Computed values

Calculations on Cl on S's site in Pt2SnS6 (C2/m) (site 4i at 0.33 0 0.9) with r2SCAN+rVV10 with HSE06 band edges (remark: further charges may be stable) yield a luminescence band width at 300 K for capture of a hole by the defect with charge 0 of 0.41 eV.
Calculations on La2SnAs (Cmcm, orthorhombic) with r2SCAN+rVV10 yield a bulk modulus B0 of 65 GPa.
Calculations on Y2HfN3 (P-3m1, trigonal) with r2SCAN meta-GGA yield a phonon energy ħω below which 50% of the resistivity ρ(77 K) arises of 19 meV.
Calculations on Sn2MgO3 (Pmn21) (-1% biaxial strain in the (001) plane) with PET-OMAD-S (machine-learned potential) yield a strain energy of 0.807 meV/atom and an average in-plane stress (tensile positive) of -0.686 GPa.
With r2SCAN meta-GGA, we obtain for Mg4MnAu5 (P4/mmm) a Mn 3d orbital occupancy per atom of 5.5, a centroid of the occupied Mn 3d PDOS (EF = 0) of -3.47 eV, an Au 5d orbital occupancy per atom of 9.8 and a centroid of the occupied Au 5d PDOS (EF = 0) of -5.08 eV.
Calculations on n-type carriers in BaAg2TiF8 (P2/m, monoclinic) with HSE06 with spin–orbit coupling (remark: The electrons are so heavy that they may hop rather than move in bands, which the calculation assumes) yield a maximum PF/τ at 300 K of 4.8 ×10¹⁰ W/(m K² s), a maximum PF/τ at 600 K of 5.6 ×10¹⁰ W/(m K² s) and a maximum PF/τ at 900 K of 4.9 ×10¹⁰ W/(m K² s).
With r2SCAN+rVV10, we obtain for P63/mmc MnAs(10-10) on Fd-3m C(100) a d_min (film–substrate) of 1.89 Å.
With r2SCAN+rVV10 and r2SCAN, we obtain for CaMg5Sb4 (P-3m1, trigonal) an electron polaron coupling constant α of 0.731, an electron polaron binding energy Ep of 19 meV, a polaron mass for electrons of 0.37 m₀, a hole Fröhlich coupling constant of 0.692, a polaron binding energy Ep (holes) of 18 meV and a m_pol (holes) of 0.29 m₀.
Calculations on ZrMn4P2 (P42/mnm, tetragonal) with r2SCAN meta-GGA yield an imaginary part of the interband dielectric function at 0.5 eV of 65, an imaginary part of the interband dielectric function at 0.75 eV of 43, an imaginary part of the interband dielectric function at 1 eV of 37, an imaginary part of the interband dielectric function at 1.25 eV of 29, an imaginary part of the interband dielectric function at 1.5 eV of 26 and an imaginary part of the interband dielectric function at 2 eV of 23.
Calculations on Mg2RhPd (P4/mmm) with r2SCAN meta-GGA yield a bare conduction-electron plasma energy Ep of 5.52 eV, a minimum Drude plasma frequency over polarization directions of 5.39 eV, an energy of the lowest-lying plasmon of 14.89 eV, a −Re(ε)/Im(ε) at a wavelength of 633 nm of 0.41, a solar absorptance at zero transmittance of 37 % and a visible transmittance T_vis at a film thickness of 10 nm of 27 %.
With r2SCAN meta-GGA, we obtain for H2As2ZrO6 (P-3m1, trigonal) (on the lattice of H2P2ZrO6) a theoretical minimum direct band gap of 5.274 eV.
Calculations on C18H13Cl2N3OS (P-1, triclinic) with r2SCAN+rVV10 shifted to the HSE06 gap yield a direct optical absorption onset E_onset at 1 μm⁻¹ of 3.66 eV, a theoretical absorption onset energy minus bandgap of 0.01 eV, a direct optical absorption onset E_onset at 10 μm⁻¹ of 3.66 eV, an α at 589 nm (direct transitions only) of 0.00 per μm and a photovoltaic efficiency limit of a 0.5 μm film from direct optical transitions of 0.6 %.